Computed values

copper cobalt tin sulfide (CuCo3Sn2S8) [Imm2]; DFT (r2SCAN); μ0M: 0.094 T; spin polarization at EF: -100 %
calcium yttrium tin oxide (CaY2SnO6) [R3]; hybrid DFT (HSE06); lowest zone-centre optic mode frequency (negative when imaginary): 151.0 1/cm